Computed values

* Zr<sub>2</sub>Cu in contact with Si(100): r²SCAN γ<sub>int</sub> -1.32 J/m2
* ScB<sub>12</sub> in contact with N-terminated diamond(111): r²SCAN γ<sub>int</sub> 0.91 J/m2
* Sc<sub>2</sub>Pt in contact with 3C-SiC(110): r²SCAN γ<sub>int</sub> 1.33 J/m2
* Li in contact with CdZnTe<sub>2</sub>(110): r²SCAN γ<sub>int</sub> -3.20 J/m2
* ZrVSi on 4H-SiC(000-1): r²SCAN γ<sub>int</sub> 1.78 J/m2
* TiZn<sub>2</sub> in contact with 4H-SiC(000-1): r²SCAN γ<sub>int</sub> 1.24 J/m2
* NbAu<sub>2</sub> in contact with O-terminated diamond(111): r²SCAN γ<sub>int</sub> -4.00 J/m2
* Sc on GaN(0001): r²SCAN γ<sub>int</sub> -6.72 J/m2